Computed values

Task: estimate the r2SCAN+rVV10 result for Ca4SbBr5 (C2/m).
Answer: field gradient Vzz (Sb) -2.74 ×10²¹ V/m², field gradient's asymmetry (Sb) 0.52, quadrupole coupling size (Sb) 36.0 MHz and highest NQR line (Sb) 10.3 MHz

Q: What does r²SCAN give for Sc5Co4Sn (P4/mmm)?
A: The field gradient Vzz (Sn) is -11.6 ×10²¹ V/m² and the field gradient's asymmetry (Sn) is 0.00.

Task: estimate the r²SCAN result for CuGdSi (#194).
Answer: field gradient Vzz (Gd) -3.12 ×10²¹ V/m², field gradient's asymmetry (Gd) 0.00, quadrupole coupling size (Gd) 95.7 MHz, highest NQR line (Gd) 47.8 MHz, field gradient Vzz (Cu) 6.73 ×10²¹ V/m² and field gradient's asymmetry (Cu) 0.00

Task: estimate the r²SCAN result for AlPdSc4 (#216).
Answer: field gradient Vzz (Pd) 14.7 ×10²¹ V/m², field gradient's asymmetry (Pd) 0.00, quadrupole coupling size (Pd) 234 MHz, highest NQR line (Pd) 70.2 MHz, field gradient Vzz (Al) 1.50 ×10²¹ V/m² and field gradient's asymmetry (Al) 0.00

Q: What does r²SCAN give for Ca4In5Sc (#123)?
A: The field gradient Vzz (Sc) is 1.72 ×10²¹ V/m², the field gradient's asymmetry (Sc) is 0.00, the quadrupole coupling size (Sc) is 9.14 MHz and the highest NQR line (Sc) is 1.96 MHz.

Q: What does r²SCAN give for PSiTa4 (#124)?
A: The field gradient Vzz (P) is 6.49 ×10²¹ V/m² and the field gradient's asymmetry (P) is 0.00.

Task: estimate the r²SCAN result for Au2Ba2Sr (#127).
Answer: field gradient Vzz (Ba) -4.69 ×10²¹ V/m², field gradient's asymmetry (Ba) 0.34, quadrupole coupling size (Ba) 26.7 MHz, highest NQR line (Ba) 13.6 MHz, field gradient Vzz (Sr) 2.12 ×10²¹ V/m² and field gradient's asymmetry (Sr) 0.00

Q: What does r²SCAN give for MnNbSi (#62)?
A: The field gradient Vzz (Nb) is -2.11 ×10²¹ V/m², the field gradient's asymmetry (Nb) is 0.68, the quadrupole coupling size (Nb) is 16.4 MHz, the highest NQR line (Nb) is 2.62 MHz, the field gradient Vzz (Mn) is -1.24 ×10²¹ V/m² and the field gradient's asymmetry (Mn) is 0.72.

Task: estimate the r²SCAN result for Rh2Sn2Ti (#59).
Answer: field gradient Vzz (Ti) -3.99 ×10²¹ V/m², field gradient's asymmetry (Ti) 0.79, quadrupole coupling size (Ti) 23.8 MHz and highest NQR line (Ti) 4.77 MHz

Task: estimate the r2SCAN+rVV10 result for KNaCe2S4 (Imma).
Answer: field gradient Vzz (K) 0.59 ×10²¹ V/m², field gradient's asymmetry (K) 0.31, quadrupole coupling size (K) 0.859 MHz, highest NQR line (K) 0.436 MHz, field gradient Vzz (Na) 0.162 ×10²¹ V/m² and field gradient's asymmetry (Na) 0.27

Q: What does r²SCAN give for C2CuKO6 (#148)?
A: The field gradient Vzz (K) is -3.79 ×10²¹ V/m², the field gradient's asymmetry (K) is 0.00, the quadrupole coupling size (K) is 5.52 MHz, the highest NQR line (K) is 2.76 MHz, the field gradient Vzz (Cu) is -0.42 ×10²¹ V/m² and the field gradient's asymmetry (Cu) is 0.00.

Task: estimate the r²SCAN result for Co5NbTi4 (#123).
Answer: field gradient Vzz (Nb) 0.65 ×10²¹ V/m², field gradient's asymmetry (Nb) 0.00, quadrupole coupling size (Nb) 5.00 MHz and highest NQR line (Nb) 0.834 MHz